Calculated properties

| crystal | symmetry | method | result |
|---|---|---|---|
| thortveitite (Sc2Si2O7) | - | r²SCAN | percent a-axis strain at 1% volumetric strain 0.27; relative change in lattice constant b (%) for a volume expansion of 1% 0.45; relative change in cell parameter c (%) for a relative volume change of 1% 0.32 |
| double perovskite Sr2DySbO6 | - | r²SCAN | percent a-axis strain at 1% volumetric strain 0.31; relative change in lattice constant b (%) for a volume expansion of 1% 0.34; relative change in cell parameter c (%) for a relative volume change of 1% 0.33 |
| SnP3 | R-3m | r²SCAN | percent a-axis strain at 1% volumetric strain 0.14; relative change in cell parameter c (%) for a relative volume change of 1% 0.72 |
| Hf2AlN MAX phase | - | r²SCAN | percent a-axis strain at 1% volumetric strain 0.32; relative change in cell parameter c (%) for a relative volume change of 1% 0.35 |
| MgC2 | P42/mnm | r²SCAN | percent a-axis strain at 1% volumetric strain 0.23; relative change in cell parameter c (%) for a relative volume change of 1% 0.54 |